First-principles data

* ZrU3Sb5 (P63/mcm): r²SCAN+rVV10 magnetization M 0.89 Bohr magnetons per atom
* MnCs2I4 (P21/m): r²SCAN+rVV10 maximum local magnetic moment 4.39 μ_B, μ_0M_s 0.00 T, energy by which FM order is favored over the best competing order -1 meV per magnetic atom